Ca3NSb (Pm-3m) by PBEsol on HSE06 bands + spin-orbit coupling → directionally averaged electron mobility at room temperature 190.7 cm²/Vs, directionally averaged hole mobility at room temperature 272.7 cm²/Vs